DFT results

hexagonal CdSe(101̄0) on top of tetragonal Ba₂ZnN₂(101) by r2SCAN+rVV10 => ideal work of separation (W_sep) 1.19 J/m^2, minimum interfacial distance 2.23 Å, interfacial dipole shift 3.79 eV